DFT results

| compound | space group | theory | result |
|---|---|---|---|
| MoPd7 | I4/mmm | revTPSS | crystallographic density D_x 11.97 g/cm³; DOS at the Fermi level 0.93 per eV per atom |
| PbNb₂GaSb₂ | P4̄m2, no. 115 | r2SCAN meta-GGA | crystallographic density D_x 9.323 g/cm³; average nearest-neighbor distance ⟨d_NN⟩ 2.859 Å; cell length a 3.849 Å; unit-cell edge length c 8.492 Å; average Pb-site bond length (8 nearest neighbors) 2.831 Å |